Computed values

Within r²SCAN+rVV10, C<sub>16</sub>H<sub>15</sub>NO<sub>4</sub> (space group P-1, #2) is found to have an energy above hull of 194 meV/atom, a cohesive energy of 5.09 eV/atom and a density of 1.49 g/cm³.
A neutral V<sub>Pd</sub> center in Pr<sub>3</sub>Pd<sub>6</sub>Sb<sub>5</sub> (space group Pmmn, #59) (2b site (0.25, 0.75, 0.48), under Pd-rich conditions) was studied in r²SCAN, where its unrelaxed formation energy equals 0.95 eV and its change of net moment without 4f moments equals 0.0 μB.
Rb4PbCu3F12 (space group Im-3m) was studied in r²SCAN+U, where its net moment equals 0.0 μB per atom.
Pd<sub>8</sub>AsP<sub>2</sub> (space group C2/m, #12) was studied in r²SCAN, where its mean Bader basin volume (Pd) equals 15.3 Å³, its mean Bader basin volume (As) equals 15.0 Å³ and its mean Bader basin volume (P) equals 12.4 Å³.
Within r²SCAN+SOC, CaMn<sub>2</sub>Si<sub>2</sub>C (space group P4/mmm, #123) is found to have a magnetic anisotropy constant of 0.46 MJ/m³ and a magnetic anisotropy energy of 0.12 meV per magnetic atom.
Within PBEsol+SOC, Y<sub>2</sub>Ir<sub>2</sub>Cu (space group Immm, #71) is found to have a phonon energy below which half of the resistivity at 77 K lies of 11 meV.
rock-salt yttrium bismuthide (space group Fm-3m, #225) was studied in r²SCAN+rVV10, where its colour CIELAB (L*) equals 70, its colour CIELAB (a*) equals 0.00, its colour CIELAB (b*) equals 0.00 and its colour CIELAB (C*) equals 0.00.
Within r²SCAN, Zr<sub>3</sub>MnAl<sub>3</sub>Si<sub>2</sub> (space group P-62m, #189) is found to have an energy of formation of -0.6 eV per atom.